* Bi2TeSSe (Pm): optB88-vdW unit cell volume (Z = 2) 304.8 Å³
* cubic chromium monosilicide (CrSi) (P213): vdW-DF-cx volume of the conventional unit cell 95.04 Å³, number of formula units Z 4
* HfZr2Cu (P4/mmm): r2SCAN+SOC unit-cell volume 79.81 Å³, number of atoms in the cell 4
* hexagonal Li3P (P63/mmc): PBEsol (remark: doubtful) unit cell volume 114.7 Å³, number of atoms in the cell 8
* rhombohedral IrRu3Sc2 (R-3m): HSE06 unit cell volume (hexagonal axes, 18 atoms) 289.3 Å³
* karrooite (magnesium dititanate) (Cmcm): HSE06 conventional cell volume (32 atoms) 360.6 Å³, volume per atom 11.27 Å³
* orthorhombic Hf2O9Sr3Zr (Cmmm): MACE-MPA-0 (machine-learned potential) volume of the unit cell 431.8 Å³, number of atoms in the cell 30, volume per atom 14.39 Å³
* HfZrInC (R3m): r²SCAN unit-cell volume (hexagonal axes, 12 atoms) 216.0 Å³
* monoclinic Br2SSi (C2/m): LDA unit cell volume (16 atoms) 397.9 Å³, volume per atom 24.87 Å³
* LaAgOSe (I41md): PET-MAD-S 1.6+D3(BJ) (machine-learned potential) unit cell volume (Z = 4) 320.0 Å³
* Ti2SiWC4 (P3m1): r²SCAN cell volume V (8 atoms) 98.54 Å³
* InPO4 (P3121): SevenNet-l3i5 (machine-learned potential) cell volume (Z = 3) 268.9 Å³